At the r2SCAN level, perovskite SrIrO3 (for T = 300 K) shows a lattice thermal conductivity within one 100 nm grain (a) of 2.9 W/(m K), a lattice thermal conductivity within one 100 nm grain (b) of 3.1 W/(m K) and a lattice thermal conductivity within one 100 nm grain (c) of 2.9 W/(m K).
According to r2SCAN, SrY2Ag2 [P4/mbm] has an interband ε2 (3 eV) of 4.7 and an interband ε2 (5 eV) of 4.7.
According to r2SCAN+rVV10, C16H17NO4SZn [P21] has an elastic constant (C46) of -0.2 GPa.
At the r2SCAN level, BaSc2S4 [Pnma] (at 600 K) shows a median free path (heat carriers) of 14 nm, a median speed (heat carriers) of 2.8 km/s and a median lifetime (heat carriers) of 4.7 ps.
According to HSE06, B migration by the interstitial mechanism in Si3N4 [P63/m] (β-phase, charge +1) has a migration barrier (along [0 0 1]) of 1.11 eV.
At the r2SCAN level, Ti3Ir2Sn3 [P-62m] shows a magnetisation of 0.030 T and a spin polarisation at Fermi level of 9 %.
According to r2SCAN, wadeite-type Rb2SnSi3O9 (for T = 300 K) has a lattice thermal conductivity within one 100 nm grain (a) of 1.7 W/(m K), a lattice thermal conductivity within one 100 nm grain (b) of 1.7 W/(m K) and a lattice thermal conductivity within one 100 nm grain (c) of 2.3 W/(m K).
At the EAM (force field) level, Ta2AgAl [I4/mmm, No. 139] (remark: doubtful: it relaxed to a cell whose proportions differ from the given one's by over 8%) shows a lowest optical phonon at the zone centre (negative if imaginary) of 69.16 cm⁻¹.
At the r2SCAN+U level, CuMnO3 [P-1] (at 600 K) shows a cubic forces at classical thermal displacements percent of harmonic of 20, a four phonon percent of heat carrying phonons scattering of 12 and a tunnelling percent of conductivity of 7.
According to HSE03, Cu2MnGeS4 [I-42m] has a magnetic moment of 0.62 μB/atom.
According to r2SCAN, HoNiAl4 [Cmcm, No. 63] has an electrons per atom (filled shells, Ho 5d) of 2.4, a band centre from the Fermi level (filled shells, Ho 5d) of -2.60 eV, an electrons per atom (filled shells, Ni 3d) of 8.9, a band centre from the Fermi level (filled shells, Ni 3d) of -2.63 eV, an electrons per atom (filled shells, Al 3p) of 2.2 and a band centre from the Fermi level (filled shells, Al 3p) of -3.58 eV.
According to r2SCAN+U, KFe3F9 [Amm2, No. 38] has a formation energy of -2.69 eV/atom.
At the r2SCAN level, TiVOs6B16 [R3m, No. 160] shows a density of 10.93 g/cm³, an energy above competing phases of 68 meV/atom, a cohesive energy of 6.86 eV/atom and a states at Fermi level of 0.27 per eV per atom.
At the HSE06+SOC level, the GaAs0.8125Sb0.1875/AlAs interface on a (001) GaAs0.8125Sb0.1875 substrate shows an electron barrier from the first layer into the second of 0.183 eV, a hole barrier from the first layer into the second of 0.766 eV, a calculated first layer's gap of 0.935 eV and a calculated second layer's gap of 1.88 eV.
According to r2SCAN+rVV10, zinc-blende ZnTe(110) on a tetragonal CdSiAs2(101) substrate has a work of separation of 0.443 J/m², a shortest distance across of 2.35 Å and an interface dipole of 0.0424 eV.
According to r2SCAN, AgMnPuO6 [P-31c, No. 163] has an electron mass (in the ab plane) of 7.0 m_e.